## Mn$_{3}$Fe (#1), (011) surface plane, slab: large
the study of adsorption in BEEF-vdW (on RPBE's structures) results
BEEF-vdW ensemble uncertainty in the N adsorption energy: 0.25 eV